Calculated properties

When CuAl [Cmme] is calculated with HSE06, the volume of the unit cell (16 atoms) is 217.4 Å³.

When CsY2H7 [Cmmm] is calculated with HSE06, the conventional cell volume is 337.6 Å³, the number of formula units Z is 2 and the volume per atom is 16.88 Å³.

When Rh3Ni3Cu [Cm] is calculated with SevenNet-l3i5 (machine-learned potential), the unit cell volume (14 atoms) is 176.1 Å³ and the volume per atom is 12.58 Å³.

When CsMg2Hg2As3 [Pmmm] is calculated with PBEsol, the unit-cell volume (8 atoms) is 211.8 Å³ and the volume per atom is 26.47 Å³.

We ran LAK on AlB2-type tantalum diboride [P6/mmm] and found that its cell volume (Z = 1) is 27.93 Å³.

We ran PET-MAD-S 1.6 (machine-learned potential) on Ga3AlN4 [Cm] and found that its volume of the unit cell is 178.1 Å³, its number of formula units Z is 2 and its volume per atom is 11.13 Å³.

When Zn3Se2Te [Imm2] is calculated with PBEsol, the cell volume V (12 atoms) is 290.0 Å³.

When manganese [I4/mmm] is calculated with PBE, the conventional cell volume is 23.03 Å³ and the number of atoms in the cell is 2.

We ran HSE06 on Mo3NbN4 [I4/mmm] and found that its volume of the unit cell is 160.3 Å³, its number of formula units Z is 2 and its volume per atom is 10.02 Å³.

We ran r2SCAN on Mg3Sn2P4Te [P1] and found that its volume of the unit cell (Z = 1) is 265.3 Å³.

We ran r2SCAN+U on Ag3FeV2O8 [C2/c] and found that its volume of the conventional unit cell is 718.5 Å³, its number of atoms in the cell is 56 and its volume per atom is 12.83 Å³.

We ran HSE06 on K2Pb2Ge2O7 [P-3] and found that its unit cell volume is 234.2 Å³ and its number of atoms in the cell is 13.

We ran PET-MAD-S 1.6 (machine-learned potential) on In2O3 [Pbca] and found that its unit-cell volume (40 atoms) is 500.6 Å³.

When InGa3Sb4Se4Te8 [Pm] is calculated with rev-vdW-DF2, the volume of the unit cell is 576.7 Å³ and the number of formula units Z is 1.

When HgBe4Te5 [C2] is calculated with r2SCAN, the unit cell volume (Z = 4) is 992.0 Å³.

When WMoCo [Fddd] is calculated with r2SCAN, the unit cell volume is 667.2 Å³ and the number of atoms in the cell is 48.

We ran HSE06 on cubic BaFeO3 and found that its cell volume V is 61.17 Å³, its number of formula units Z is 1 and its volume per atom is 12.23 Å³.

When CoNi3Al2 [P2/m] is calculated with PBEsol, the unit cell volume is 67.37 Å³ and the number of atoms in the cell is 6.

We ran r2SCAN+rVV10 on Rb2AgFeCl6 [R-3m] and found that its volume of the unit cell (hexagonal axes, 60 atoms) is 1571 Å³.

We ran HSE06 on CsKGa2Pb2 [P4mm] (remark: doubtful: it relaxed to a cell whose proportions differ from the given one's by over 8%) and found that its conventional cell volume is 215.1 Å³ and its number of formula units Z is 1.

When TiIrSi2 [P21/m] is calculated with PBEsol, the unit cell volume is 111.9 Å³ and the number of formula units Z is 2.

When Nb2N3 [Immm] is calculated with r2SCAN, the volume of the conventional unit cell is 120.6 Å³ and the number of formula units Z is 2.

When inverse spinel nickel gallate [P4122] is calculated with HSE06, the cell volume V (Z = 4) is 282.0 Å³ and the volume per atom is 10.07 Å³.

We ran EAM (force field) on Fe2Co2Ni [R3m] and found that its cell volume (hexagonal axes, Z = 3) is 169.4 Å³.

When InAl3O6 [R3] is calculated with r2SCAN, the unit cell volume (hexagonal axes) is 282.6 Å³, the number of formula units Z is 3 and the volume per atom is 9.420 Å³.

We ran PET-OMat-S (machine-learned potential) on TaP [I41md] and found that its unit cell volume is 127.4 Å³, its number of formula units Z is 4 and its volume per atom is 15.93 Å³.

When Sr3Ag4Al4 [I-43m] is calculated with r2SCAN, the unit cell volume is 533.9 Å³ and the number of formula units Z is 2.

When Zn3Cd2HgS6 [P1] is calculated with PBE, the unit cell volume (Z = 1) is 276.9 Å³.

We ran PBE on YTiAl2O6 [I-42m] and found that its unit cell volume is 196.2 Å³, its number of formula units Z is 2 and its volume per atom is 9.809 Å³.

When ZrNb2WO4(AsO4)4 [Pm] is calculated with r2SCAN+rVV10, the unit cell volume is 439.9 Å³ and the number of formula units Z is 1.

When Ga4NP2Sb [P-4m2] is calculated with r2SCAN, the unit cell volume (Z = 1) is 156.0 Å³ and the volume per atom is 19.50 Å³.

When MgHgS2 [Pmc21] is calculated with r2SCAN, the conventional cell volume is 194.2 Å³, the number of formula units Z is 2 and the volume per atom is 24.27 Å³.